DFT results

Q: What does PET-MAD-S 1.6 (machine-learned potential) give for FrLiHgTeSe in C2221?
A: The unit-cell volume (20 atoms) is 659.5 Å³.

Task: estimate the r²SCAN+rVV10 result for CdI2-type HfSe₂.
Answer: cell volume 75.57 Å³, number of formula units Z 1 and volume per atom 25.19 Å³

Q: What does r2SCAN meta-GGA give for ZrGeO4 in I-4m2?
A: The unit cell volume (Z = 2) is 149.3 Å³.

Task: estimate the CAM-B3LYP result for Al₂SrP₂ in #166.
Answer: unit-cell volume (hexagonal axes, 15 atoms) 343.2 Å³ and volume per atom 22.88 Å³